First-principles data

r2SCAN gives Zr2CuGeSi3 [Cmcm] a redness a* less yellowness b* of -0.9.